DFT results

Task: estimate the r²SCAN result for tetragonal barium metaplumbate (space group I4/mcm, No. 140).
Answer: cell volume V 315.2 Å³, number of atoms in the cell 20 and volume per atom 15.76 Å³

Q: What does r2SCAN+rVV10 give for GaBAsP (space group R3m, No. 160)?
A: The volume of the conventional unit cell (hexagonal axes, Z = 3) is 201.8 Å³ and the volume per atom is 16.82 Å³.

Task: estimate the r2SCAN+rVV10 result for HfRhBi (space group P6_3mc, No. 186).
Answer: cell volume (Z = 2) 127.4 Å³ and volume per atom 21.24 Å³

Q: What does r²SCAN give for La3Rh2PdIn3 (space group P-62m, No. 189)?
A: The unit cell volume is 211.4 Å³, the number of atoms in the cell is 9 and the volume per atom is 23.49 Å³.

Task: estimate the r²SCAN result for Ba6Rh5O15 (space group R32).
Answer: unit-cell volume (hexagonal axes, 78 atoms) 1173 Å³ and volume per atom 15.04 Å³

Q: What does r2SCAN+rVV10 give for La6MnTe2 (space group P-62m)?
A: The unit cell volume is 286.7 Å³, the number of atoms in the cell is 9 and the volume per atom is 31.85 Å³.

Task: estimate the r²SCAN result for CSi3 (space group Pmn2_1, No. 31).
Answer: unit cell volume (8 atoms) 115.7 Å³

Task: estimate the GGA-PBEsol result for Cr8N (space group P4_2/mnm, No. 136).
Answer: cell volume 191.6 Å³, number of formula units Z 2 and volume per atom 10.64 Å³

Q: What does EAM (force field) give for Co3Ag (space group Imm2)?
A: The conventional cell volume (Z = 4) is 205.2 Å³ and the volume per atom is 12.82 Å³.

Task: estimate the GGA-PBEsol result for ordered Ga0.8Al0.2As (space group I-4, No. 82).
Answer: unit cell volume 460.3 Å³, number of atoms in the cell 20 and volume per atom 23.02 Å³

Q: What does r2SCAN+D3(BJ) give for zirconium diselenide (ZrSe2) (space group Fm-3m, No. 225)?
A: The unit-cell volume (Z = 4) is 281.2 Å³.

Task: estimate the LDA result for ZnHg3TeSe3 (space group Cm, No. 8).
Answer: unit cell volume 443.8 Å³ and number of atoms in the cell 16

Task: estimate the r²SCAN result for LaCuOTe (space group P4/nmm).
Answer: volume of the conventional unit cell (8 atoms) 163.7 Å³

Task: estimate the PET-OMAD-S (machine-learned potential) result for Cd3Zn2STe4 (space group R3m, No. 160).
Answer: volume of the conventional unit cell (hexagonal axes, 30 atoms) 895.4 Å³

Q: What does CHGNet 0.3.0 (machine-learned potential) give for RhSn (space group P6_3/mmc, No. 194)?
A: The cell volume (Z = 2) is 78.29 Å³.

Task: estimate the GGA-PBE result for ScNi2Si2 (space group I4/mmm).
Answer: volume of the unit cell 140.0 Å³ and number of atoms in the cell 10

Task: estimate the GGA-PBEsol result for AgGaSeS (space group I2_12_12_1, No. 24).
Answer: conventional cell volume (Z = 4) 363.7 Å³

Q: What does r²SCAN give for Ba4GaTaO8 (space group Cmmm, No. 65)?
A: The cell volume (28 atoms) is 439.5 Å³ and the volume per atom is 15.70 Å³.

Q: What does r²SCAN give for Ba2LaNbO6 (space group P21/c)?
A: The conventional cell volume (Z = 2) is 323.8 Å³ and the volume per atom is 16.19 Å³.

Q: What does HSE give for Mg3ZnS4 (space group P-43m)?
A: The cell volume is 176.0 Å³ and the number of atoms in the cell is 8.

Q: What does MACE-MPA-0+D3(BJ) (machine-learned potential) give for Rb2ReCl6 (space group Fm-3m, No. 225) (remark: not the ground state)?
A: The cell volume (36 atoms) is 1003 Å³.

Task: estimate the GGA-PBE result for ordered Zr0.5Ti0.5O2 (space group Pc, No. 7).
Answer: cell volume V (12 atoms) 134.5 Å³ and volume per atom 11.21 Å³

Task: estimate the r2SCAN+rVV10 result for CaTe2O5 (space group Fmm2).
Answer: unit cell volume (32 atoms) 464.3 Å³

Task: estimate the HSEsol result for Mg20BeSe20S (space group P1, No. 1).
Answer: volume of the conventional unit cell 1057 Å³ and number of formula units Z 1

Q: What does r²SCAN give for Y2Mn3Al9 (space group Cmcm, No. 63)?
A: The volume of the unit cell (56 atoms) is 952.0 Å³.

Q: What does HSE give for Sn6SiO8 (space group F-43m, No. 216)?
A: The volume of the conventional unit cell is 1117 Å³, the number of formula units Z is 4 and the volume per atom is 18.61 Å³.

Q: What does GGA-PBE give for spinel Y2CdSe4?
A: The unit-cell volume is 1642 Å³ and the number of atoms in the cell is 56.

Q: What does r2SCAN+U give for vanadium dioxide (VO2) (space group C2/c, No. 15)?
A: The volume of the conventional unit cell is 286.3 Å³, the number of formula units Z is 8 and the volume per atom is 11.93 Å³.

Task: estimate the r²SCAN result for RhPtPd4 (space group C2/m, No. 12).
Answer: cell volume 356.2 Å³ and number of atoms in the cell 24

Q: What does r²SCAN give for LiTiNiAl (space group F-43m, No. 216)?
A: The unit cell volume is 205.1 Å³ and the number of atoms in the cell is 16.

Q: What does WC give for zincblende aluminum phosphide?
A: The unit cell volume is 163.7 Å³ and the number of atoms in the cell is 8.

Q: What does MACE-MPA-0 (machine-learned potential) give for Pb3ZrTi2O9 (space group P4mm, No. 99)?
A: The unit cell volume is 221.1 Å³ and the number of formula units Z is 1.